First-principles data

r²SCAN predicts that tetragonal Li$_{3}$VO$_{4}$ in I$\bar{4}$2m has a mass density of 2.69 g/cm³, a signed distance to the hull of all other phases (positive above) of 17 meV per atom and a cohesive energy of the solid of 5.13 eV atom⁻¹.
r2SCAN+rVV10 predicts that monoclinic Mn$_{2}$CrO$_{6}$ in C2/m has a mass density of 5.17 g/cm³, a signed distance to the hull of all other phases (positive above) of 13 meV per atom, a cohesive energy of the solid of 5.20 eV atom⁻¹ and an electronic DOS g(E$_{F}$) of 0.14 per eV per atom.
r2SCAN+rVV10 predicts that AlBe2AgTe4 in I-4, #82 has a mass density of 5.30 g/cm³, a signed distance to the hull of all other phases (positive above) of 31 meV per atom and a cohesive energy of the solid of 3.49 eV atom⁻¹.
r2SCAN+rVV10 gives orthorhombic RbSn$_{2}$F$_{5}$ in Imm2 a mass density of 4.90 g/cm³ and a cohesive energy of the solid of 4.15 eV atom⁻¹.
GGA-PBEsol gives tetragonal BaBe$_{2}$SiP in I4mm a mass density of 3.98 g/cm³ and an electronic DOS g(E$_{F}$) of 0.19 per eV per atom.
r²SCAN predicts that tetragonal Zr$_{2}$RuIn$_{8}$ in P4/mmm has a mass density of 8.27 g/cm³, a signed distance to the hull of all other phases (positive above) of 48 meV per atom, a cohesive energy of the solid of 3.62 eV atom⁻¹ and an electronic DOS g(E$_{F}$) of 0.46 per eV per atom.
r²SCAN gives rhombohedral LiLuTeSe in R3m a mass density of 6.46 g/cm³ and a cohesive energy of the solid of 4.34 eV atom⁻¹.
GGA-PBE gives orthorhombic HfVMo in Imma a mass density of 10.49 g/cm³, a cohesive energy of the solid of 6.18 eV atom⁻¹ and an electronic DOS g(E$_{F}$) of 1.18 per eV per atom.
r2SCAN+rVV10 predicts that monoclinic Hf$_{2}$Bi in C2/m (spin-unpolarized) has a mass density of 13.36 g/cm³ and a cohesive energy of the solid of 5.50 eV atom⁻¹.
r²SCAN predicts that SnRh2Dy in Fm-3m, #225 has a mass density of 11.23 g/cm³, a signed distance to the hull of all other phases (positive above) of 11 meV per atom and an electronic DOS g(E$_{F}$) of 0.52 per eV per atom.
r²SCAN predicts that orthorhombic MoFeB in Pnma (spin-unpolarized) has a mass density of 8.87 g/cm³, a cohesive energy of the solid of 5.69 eV atom⁻¹ and an electronic DOS g(E$_{F}$) of 1.04 per eV per atom.
r²SCAN gives KSnS2 in C2/m a mass density of 3.59 g/cm³, a signed distance to the hull of all other phases (positive above) of 103 meV per atom, a cohesive energy of the solid of 3.35 eV atom⁻¹ and an electronic DOS g(E$_{F}$) of 0.70 per eV per atom.